We ran LDA on Pb2SSe in C2/m and found that its volume of the unit cell (8 atoms) is 210.8 Å³.
When ZrNb4 in C2/m is calculated with r2SCAN, the unit cell volume is 189.0 Å³ and the number of atoms in the cell is 10.
When AlV<sub>2</sub> in Cmcm is calculated with r²SCAN+D3(BJ)-ATM, the cell volume V (Z = 4) is 164.2 Å³ and the volume per atom is 13.68 Å³.
We ran r2SCAN on CaMg2Cu2Ge2 in R-3m and found that its unit cell volume (hexagonal axes) is 389.1 Å³ and its number of atoms in the cell is 21.
We ran LDA on LuScTe in P4/nmm and found that its cell volume (6 atoms) is 134.4 Å³.
We ran r2SCAN on Ga<sub>2</sub>CdPt<sub>3</sub> in R3m and found that its volume of the unit cell (hexagonal axes, 18 atoms) is 302.8 Å³.
We ran PBEsol on Hf<sub>2</sub>ZnMgN<sub>4</sub> in C2 (remark: doubtful: it relaxed to a cell whose proportions differ from the given one's by over 8%) and found that its volume of the conventional unit cell is 217.1 Å³, its number of atoms in the cell is 16 and its volume per atom is 13.57 Å³.
When Pt<sub>7</sub>Zr<sub>2</sub> in C2/m is calculated with PBEsol, the unit cell volume (18 atoms) is 297.8 Å³.
When fluorite-type strontium difluoride is calculated with SevenNet-0 (machine-learned potential), the conventional cell volume (Z = 4) is 201.8 Å³.
We ran vdW-DF2 on Rb2NaFeBr6 in Fm-3m (remark: not the ground state) and found that its cell volume (Z = 4) is 1345 Å³.
When Ge<sub>2</sub>SSe in Cc is calculated with rev-vdW-DF2, the cell volume is 715.6 Å³ and the number of formula units Z is 8.
We ran r²SCAN+U on LiCoP3O9 in P21 and found that its volume of the conventional unit cell (56 atoms) is 621.0 Å³.
When YCsSe<sub>2</sub> in P-3m1 is calculated with HSE06, the volume of the conventional unit cell (4 atoms) is 131.2 Å³.
When CoPt<sub>2</sub>W in Cmcm is calculated with EAM (force field), the cell volume (Z = 4) is 234.3 Å³ and the volume per atom is 14.64 Å³.
When Pt2CuZn in Cmmm is calculated with PET-OMat-S (machine-learned potential), the unit cell volume (Z = 2) is 113.3 Å³ and the volume per atom is 14.16 Å³.
We ran optB88-vdW on SnHf<sub>2</sub> in Cmmm and found that its conventional cell volume is 265.3 Å³ and its number of atoms in the cell is 12.
When Ni<sub>2</sub>RbAsP in P4/nmm is calculated with r2SCAN, the unit cell volume (10 atoms) is 205.0 Å³.
When Ni in Fm-3m is calculated with PBEsol, the unit cell volume is 41.53 Å³, the number of atoms in the cell is 4 and the volume per atom is 10.38 Å³.
We ran r2SCAN on SnHf<sub>3</sub>O<sub>8</sub> in C2/m and found that its unit cell volume is 296.5 Å³, its number of formula units Z is 2 and its volume per atom is 12.35 Å³.
We ran PET-OMat-S (machine-learned potential) on Pt<sub>3</sub>Fe<sub>3</sub>Mn<sub>2</sub> in R-3m (remark: not the ground state) and found that its cell volume (hexagonal axes, Z = 3) is 335.9 Å³ and its volume per atom is 14.00 Å³.
When Rh6CoPt in Cmmm is calculated with MACE-MPA-0 (machine-learned potential), the unit cell volume (16 atoms) is 225.0 Å³.
When RhReZr<sub>2</sub> in P4/mmm is calculated with GAM, the volume of the unit cell (4 atoms) is 71.78 Å³.
We ran LDA on TiZr<sub>3</sub>N in Pm-3m and found that its volume of the unit cell (5 atoms) is 85.54 Å³.
We ran SCAN+rVV10 on CsBr (caesium bromide) in R3m and found that its unit cell volume (hexagonal axes, Z = 6) is 562.5 Å³.